Calculated properties

HSE06 gives CsPbI<sub>2</sub>Cl (P4/mmm, tetragonal) a calculated E<sub>g</sub>^dir of 1.87 eV, a calculated SOC-corrected band gap of 0.69 eV and a calculated SOC-corrected minimum direct gap of 0.69 eV.

r2SCAN gives Th<sub>16</sub>Au<sub>15</sub>In<sub>16</sub> (I-43m, cubic) a crystal density of 10.90 g cm⁻³, an energy above the convex hull of competing phases of 25 meV atom⁻¹, a cohesive energy of 4.62 eV atom⁻¹ and a N(E<sub>F</sub>) of 0.25 per eV per atom.

r²SCAN+rVV10 gives La<sub>3</sub>SiBr<sub>3</sub> (I4<sub>1</sub>32, cubic) a Br quadrupolar asymmetry parameter η<sub>Q</sub> of 0.11, a Br NQCC (absolute value) of 31.4 MHz and a highest NQR transition frequency for Br of 15.8 MHz.

r2SCAN gives hexagonal cobalt monoselenide a reflectance at a wavelength of 450 nm of 41 %, a reflectance at a wavelength of 550 nm of 54 %, a reflectance at a wavelength of 633 nm of 56 % and a reflectance at a wavelength of 650 nm of 56 %.

r²SCAN shifted to the HSE06 gap gives KCu<sub>4</sub>(AsO<sub>4</sub>)<sub>3</sub> (C2/c, monoclinic) an index of refraction at 589 nm for light polarized 7° from the c-axis of 1.78, an index of refraction at 589 nm approximately perpendicular to the bc-plane of 1.96 and a refractive index n along [010] at λ = 589 nm of 2.02.

WC predicts that the (110) surface of RbKNaSb (F-43m) (11.5 Å film) has a conduction band minimum below the vacuum level of 1.56 eV.

r2SCAN gives K<sub>2</sub>ZnPH (P2<sub>1</sub>/m, monoclinic) an EFG tensor eigenvalue V<sub>zz</sub> for H of 0.56 ×10²¹ V/m², a H quadrupolar asymmetry parameter η<sub>Q</sub> of 0.11, a H NQCC (absolute value) of 0.039 MHz and a highest NQR transition frequency for H of 0.030 MHz.

r²SCAN+rVV10 with HSE06 band edges gives the tetragonal CdSnAs<sub>2</sub>(110)/zinc-blende AlSb(110) heterojunction (remark: not checked against measurements) a valence band step from AlSb to CdSnAs<sub>2</sub> of -0.06 eV and a conduction band step from AlSb to CdSnAs<sub>2</sub> of -1.42 eV.

r2SCAN gives ZrAgAl (P-62m) a calculated E<sub>g</sub> of 0.00 eV.

r²SCAN+U shifted to the HSE06 gap gives NiTiAsO<sub>6</sub> (P-31c, trigonal) a long-wavelength refractive index of 3.60, an ion-clamped dielectric constant of 12.9, a double refraction at long wavelengths of 2.434, a birefringence (λ = 589 nm) of 1.730, a direct-transition absorption onset at α = 1 × 10⁴ cm⁻¹ of 0.80 eV and a calculated absorption onset relative to the band gap of 0.05 eV.

optB88-vdW gives Ca<sub>2</sub>Br<sub>7</sub>Cl (P1, triclinic) a hole effective mass (harmonic mean over directions) of 2.085 m₀ and an E<sub>mix</sub> (ref. CaCl<sub>4</sub> and CaBr<sub>4</sub>, both P-1) of 22.14 meV atom⁻¹.

r2SCAN gives Sc<sub>3</sub>NbMn<sub>4</sub> (Pmmm, orthorhombic) an average DOS within approximately ±0.2 eV of the Fermi level of 1.031 states/eV per atom, a near-E<sub>F</sub> spin polarization of -43.91 % and a maximum spin magnetic moment on a single atom of 3.323 Bohr magnetons.